Computed values

Within r2SCAN with spin–orbit coupling, BiSbTe$_3$ [No. 11] (remark: The undoped crystal's own electrons and holes change the coefficient by 10 μV/K or more up to 10¹⁸ per cm³ at 300 K, up to 10²⁰ at 600 K and up to 10²⁰ at 900 K, and the second set's often at heavier doping and lower temperature too. Those values, of which some even have their sign reversed, hang on the gap, and on giving electrons and holes the same relaxation time. r2SCAN usually makes a gap too narrow. HSE06 gives these bands a gap of 0.33 eV) is found to have an intrinsic S(300 K) along the σ$_{max}$ axis of -107 uV/K, an intrinsic S(600 K) along the σ$_{max}$ axis of -46 uV/K, an intrinsic S(900 K) along the σ$_{max}$ axis of -33 uV/K, an undoped Seebeck coefficient along the second-best conducting direction at 300 K of -22 uV/K, an undoped Seebeck coefficient along the second-best conducting direction at 600 K of -73 uV/K and an undoped Seebeck coefficient along the second-best conducting direction at 900 K of -74 uV/K.

Within DFT (r2SCAN), Y$_3$NiHg$_2$In$_3$ [No. 189] is found to have a ρλ along the worst axis of 60.9 ×10⁻¹⁶ Ω m².

Within MACE-MPA-0 (machine-learned potential), Ti$_6$C$_3$O$_2$ [No. 12] is found to have an E$_f$ of -1.58 eV per atom.

Fe$_2$Pt$_5$Ge [No. 55] was studied in DFT (r2SCAN), where its iron electric field gradient (V$_{zz}$) equals 6.26 ×10²¹ V/m², its germanium electric field gradient (V$_{zz}$) equals 7.11 ×10²¹ V/m², its EFG asymmetry (Ge) equals 0.18, its Ge quadrupolar coupling constant C$_Q$ (absolute value) equals 33.7 MHz and its frequency of the uppermost Ge NQR line equals 5.61 MHz.

Within DFT (r2SCAN), Hf$_4$Ru$_3$Rh [No. 139] is found to have a Hf 5d partial density of states at the Fermi level per eV per Hf atom of 0.39, a Ru 4d partial density of states at the Fermi level per eV per Ru atom of 0.37 and a Rh 4d partial density of states at the Fermi level per eV per Rh atom of 0.79.

HgAuSe [No. 12] was studied in r2SCAN+rVV10, where its electron band mass equals 0.22 m_0.

Within DFT (r2SCAN), La$_3$Sc$_5$ [No. 65] is found to have a bulk modulus of 39 GPa.

Within DFT (r2SCAN), the 193Ir Mössbauer spectrum of Sc2TiNiIr2Al3 [Amm2] is found to have an isomeric shift of iridium referred to Ir metal of 1.58 mm/s.

Pd$_3$Pt$_4$Ge [No. 139] was studied in DFT (r2SCAN), where its palladium 4d occupation number per atom equals 9.2, its DOS-weighted average of E − E$_F$ over occupied Pd 4d states equals -2.85 eV, its platinum 5d occupation number per atom equals 9.0, its DOS-weighted average of E − E$_F$ over occupied Pt 5d states equals -3.26 eV, its germanium 4s occupation number per atom equals 1.5 and its DOS-weighted average of E − E$_F$ over occupied Ge 4s states equals -9.29 eV.

Within r2SCAN with spin–orbit coupling, NaCuAl$_2$Se$_4$ [No. 121] is found to have a valence-band spin splitting of 0.00 meV, a valence-band linear Rashba/Dresselhaus spin-splitting coefficient of 0.08 eV Å, an energy separation of the spin-split conduction bands of 0.00 meV and a coefficient α of the linear-in-k spin splitting in the conduction band of 0.06 eV Å.

Within DFT (LDA), Zr$_2$Ir$_2$GaAl [No. 187] is found to have a calculated bandgap energy of 0.00 eV.

Within r2SCAN+rVV10, HgGa$_2$Se$_2$ [No. 166] is found to have a magnetic moment of 0.00 μ_B/atom.

Within DFT (r2SCAN), Ca$_2$Ni$_4$InAs$_3$ [No. 115] is found to have a R(450 nm) of 31 %, a R(550 nm) of 47 %, a R(633 nm) of 55 % and a R(650 nm) of 55 %.

C5H6CdCl3N3O2 [C2/c] was studied in r2SCAN+rVV10, where its E$_f$ equals -0.41 eV per atom.

La$_2$Pd$_4$AuSn$_3$ [No. 115] was studied in DFT (r2SCAN), where its width of the photon-energy range with hyperbolic dispersion equals 0.00 eV and its mean interband ε″ (800–2500 nm) equals 31.

MgZn$_4$Se$_5$ [No. 82] was studied in DFT (r2SCAN), where its calculated bandgap energy equals 2.15 eV.

Within r2SCAN with spin–orbit coupling, electrons in chalcopyrite AgGaSe2 [I-42d] is found to have a peak τ-scaled power factor σS²/τ at 300 K of 1.2 ×10¹⁰ W/(m K² s), a peak τ-scaled power factor σS²/τ at 600 K of 3.4 ×10¹⁰ W/(m K² s) and a peak τ-scaled power factor σS²/τ at 900 K of 6.1 ×10¹⁰ W/(m K² s).

Within r2SCAN+rVV10, CoNiSi$_4$ [No. 166] is found to have an adhesion energy per unit area on Cu(111) calculated with r2SCAN+rVV10 of 2.95 J/m2, a r2SCAN+rVV10 interfacial energy with Cu(111) of 0.64 J/m2 and a ratio of work of adhesion to work of cohesion for the interface with Cu(111) (DFT, r2SCAN+rVV10) of 0.79.

Within r2SCAN with spin–orbit coupling, hole-type charge carriers in HgGa$_4$Sb$_4$Te [No. 160] (remark: The undoped crystal's own electrons and holes change the coefficient by 10 μV/K or more up to 10¹⁸ per cm³ at 300 K, up to 10¹⁹ at 600 K and up to 10¹⁹ at 900 K, and the second set's often at heavier doping and lower temperature too. Those values, of which some even have their sign reversed, hang on the gap, and on giving electrons and holes the same relaxation time. r2SCAN can close a real gap. HSE06 gives these bands a gap of 0.34 eV) is found to have a 600 K Seebeck coefficient when doped to 1e+18 carriers per cubic centimeter of -62 uV/K, a 600 K Seebeck coefficient when doped to 1e+19 carriers per cubic centimeter of 168 uV/K and a 600 K Seebeck coefficient when doped to 1e+20 carriers per cubic centimeter of 113 uV/K.

Within DFT (r2SCAN), Li$_2$Mg$_6$Pd [No. 164] is found to have a C$_{abs}$/V of a small sphere in water (400–700 nm) of 14 μm²/μm³ and a C$_{abs}$/V of a small sphere in water (700–1350 nm) of 4.5 μm²/μm³.

Within DFT (r2SCAN), MgAg$_6$Ga [No. 2] is found to have a C$_{abs}$/V of a small sphere in water (400–700 nm) of 19 μm²/μm³ and a C$_{abs}$/V of a small sphere in water (700–1350 nm) of 1.8 μm²/μm³.

Mg$_2$Pd$_3$Si$_2$ [No. 160] was studied in DFT (r2SCAN), where its modulus of elasticity in shear equals 42.6 GPa, its elastic modulus equals 114 GPa, its Poisson ratio (ν) equals 0.34, its density equals 6.44 g/cm³, its inverse volume compressibility equals 121 GPa and its universal anisotropy index A^U equals 0.18.

Within r2SCAN+U, PbMgCoF$_6$ [No. 163] is found to have a modulus of the Co atomic spin moment with SO coupling of 2.65 Bohr magnetons and a total spin mag. moment incl. SO coupling of 3.00 μB per formula unit.

A S interstitial in platinum monosulfide (PtS) [No. 84] (Δμ at the growth limit of lowest defect ΔH$_f$) was studied in r2SCAN with HSE06 band edges, where its formation energy at the VBM for charge state +3 equals 2.79 eV, its formation energy at the VBM for charge state +2 equals 3.00 eV, its formation energy at the VBM for charge state +1 equals 3.22 eV and its formation energy at the VBM for charge state 0 equals 4.07 eV.